When Eu3S4 (I-43d) is calculated with r2SCAN, the cell volume (Z = 4) is 632.0 Å³.
When V3AsN (Cmcm) is calculated with r2SCANh, the cell volume (20 atoms) is 246.0 Å³.
When Fe2SiB2 (Cmmm) is calculated with r2SCAN, the cell volume is 84.90 Å³, the number of atoms in the cell is 10 and the volume per atom is 8.490 Å³.
We ran r2SCAN-L on Ag₂FeSc₆ (Amm2, no. 38) and found that its cell volume is 375.7 Å³ and its number of formula units Z is 2.
We ran MACE-MPA-0 (machine-learned potential) on Ag₂SiTe₃ (Imm2, no. 44) and found that its cell volume is 380.3 Å³ and its number of formula units Z is 2.
We ran r2SCAN+rVV10 on lanthanum diantimonide (P2₁/c, no. 14) and found that its cell volume is 369.6 Å³ and its number of formula units Z is 4.
We ran LDA on CuSnGe2O6 (R3) and found that its cell volume (hexagonal axes, 30 atoms) is 334.8 Å³.
We ran r2SCAN on LiSmS2 (R-3m) and found that its cell volume (hexagonal axes) is 257.6 Å³, its number of atoms in the cell is 12 and its volume per atom is 21.47 Å³.